{"compound": "intermetallic Zr2Nb2Au", "space_group": "I4/mmm, no. 139", "method": "DFT-r2SCAN", "computed band gap with spin-orbit coupling [eV]": 0.00}
{"compound": "a-Y2O3", "system": "Ag interstitial, mean value for the sites sampled", "method": "DFT-HSE06", "remark": "this method missed its lab check; a learned potential made the glass; often inside a band", "vertical level above valence band (charge +2 to +3) [eV]": -0.30, "vertical level below conduction band (charge +2 to +3) [eV]": 5.47, "vertical level above valence band (charge +1 to +2) [eV]": -0.11, "vertical level below conduction band (charge +1 to +2) [eV]": 5.26}
{"compound": "SrBiO2Br", "space_group": "Cmcm", "system": "Se on Br's site, in the growth that favours it most", "method": "r2SCAN with HSE06 band edges", "formation energy with Fermi level at valence band top (charge +1) [eV]": 0.45, "formation energy with Fermi level at valence band top (charge 0) [eV]": 0.98, "formation energy with Fermi level at valence band top (charge -1) [eV]": 2.15}
{"compound": "rubidium lanthanum iridium oxide RbLa9Ir4O24", "space_group": "I4/m, no. 87", "method": "DFT-r2SCAN", "distance to the next valence band of its spin [eV]": 0.05}
{"compound": "strontium plutonium nitride SrPuN2", "space_group": "R-3m, no. 166", "method": "DFT-r2SCAN", "nearest neighbours (Pu–N) [Å]": 2.39, "nearest neighbours (Sr–N) [Å]": 2.73}
{"compound": "Ti4InSnC2", "space_group": "P-6m2", "method": "DFT-r2SCAN", "volume [Å³/atom]": 15}
{"compound": "strontium lanthanum silver silicide SrLaAgSi3", "space_group": "Fmmm, no. 69", "method": "DFT-r2SCAN", "superconducting temperature at other mu star (0.10) [K]": 3.5, "superconducting temperature at other mu star (0.16) [K]": 1.4}
{"compound": "intermetallic Y4NiZn", "space_group": "F-43m, no. 216", "method": "DFT-r2SCAN", "wavelength (dip in reflectance) [nm]": 690, "reflectance (dip in reflectance) [%]": 53}
{"compound": "C28H24O4", "space_group": "P-1, no. 2", "method": "r2SCAN+rVV10", "electron density of states mass [m_e]": 5.9, "effective density of conduction states at 300 K [per cm³]": 3.6e+20, "distance to the next conduction band [eV]": 0.28, "hole mass [m_e]": 15, "hole density of states mass [m_e]": 9.3, "effective density of valence states at 300 K [per cm³]": 7.2e+20}
{"compound": "lead sulfide PbS3", "space_group": "P21/m, no. 11", "method": "r2SCAN with spin–orbit coupling", "valence spin splitting [meV]": 0.00, "valence spin splitting coefficient α [eV Å]": 0.00, "conduction spin splitting [meV]": 0.00, "conduction spin splitting coefficient α [eV Å]": 0.00}
{"compound": "scandium arsenide Sc3As2", "space_group": "Pnma, no. 62", "method": "DFT-r2SCAN", "remark": "the magnetic order is undecided", "largest atomic moment [μB]": 0.17, "magnetisation [T]": 0.10, "size of the spin polarisation at Fermi level [%]": 5, "lead of parallel spins over the best other order [meV per magnetic atom]": 3}
{"compound": "intermetallic LaMg4Ni2", "space_group": "Cmmm, no. 65", "method": "DFT-r2SCAN", "field gradient Vzz (La) [×10²¹ V/m²]": 8.78, "field gradient's asymmetry (La)": 0.13, "quadrupole coupling size (La) [MHz]": 43.7, "highest NQR line (La) [MHz]": 9.35, "field gradient Vzz (Ni) [×10²¹ V/m²]": -1.20, "field gradient's asymmetry (Ni)": 0.32}
{"compound": "lanthanum tin bismuth nitride La4SnBiN", "space_group": "Cmcm, no. 63", "method": "r2SCAN+rVV10", "magnetisation [T]": 0.073, "spin polarisation at Fermi level [%]": 30}
{"compound": "intermetallic SrHgSn", "space_group": "P63mc, no. 186", "system": "-1% strain applied along the [0001] axis", "method": "r2SCAN+SOC", "volume [Å³/atom]": 29}
{"compound": "intermetallic Ni2AgGa2", "space_group": "P4/mbm, no. 127", "method": "DFT-r2SCAN", "resistivity times mean free path along worst axis [×10⁻¹⁶ Ω m²]": 16.1}
{"compound": "1T-PtSe2", "space_group": "P-3m1", "method": "rVV10", "density of states within about 0.4 eV of the Fermi level [states/eV per atom]": 0.303, "highest zone-centre vibration of the computed cell [cm⁻¹]": 206.1}
{"compound": "SiF4 (silicon(IV) fluoride)", "space_group": "C2/c, no. 15", "method": "HSE06+D3", "computed band gap [eV]": 10.3}
{"compound": "SrPd3Zn9", "space_group": "C2/m", "method": "DFT-r2SCAN", "states at the Fermi level [per eV per atom]": 0.37}
{"compound": "intermetallic La2NiCuBi4", "space_group": "P-4m2, no. 115", "method": "r2SCAN+rVV10", "absorption of a small sphere in water (400 to 700 nm) [μm²/μm³]": 17, "absorption of a small sphere in water (700 to 1350 nm) [μm²/μm³]": 6.7}
{"compound": "cesium cerium silver sulfide Cs4Ce3AgS8", "space_group": "R-3m, no. 166", "method": "r2SCAN+rVV10", "volume [Å³/atom]": 30}
{"compound": "BaAgZn2Ga", "space_group": "Imm2", "system": "at 2 GPa", "method": "PET-OMAD-S (machine-learned potential)", "lowest optical phonon at the zone centre (negative if imaginary) [cm⁻¹]": 47.49}
{"compound": "Tl5Se2Cl", "space_group": "P4/ncc, no. 130", "method": "r2SCAN+rVV10", "elastic constant (C11) [GPa]": 48.1, "elastic constant (C12) [GPa]": 19.3, "elastic constant (C13) [GPa]": 16.7, "elastic constant (C33) [GPa]": 35.8, "elastic constant (C44) [GPa]": 11.0, "elastic constant (C66) [GPa]": 15.4}
{"compound": "intermetallic CaY2Zn", "space_group": "P4mm, no. 99", "method": "DFT-r2SCAN", "mean Bader charge (Ca) [e]": 1.19, "mean Bader charge (Zn) [e]": -1.69}
{"compound": "calcium zinc nitride Ca2ZnN2", "space_group": "I4/mmm, no. 139", "system": "Mn-on-Zn substitution", "method": "r2SCAN with HSE06 band edges", "remark": "further charges may be stable", "unpaired electrons (charge +1)": 2, "unpaired electrons (charge 0)": 1}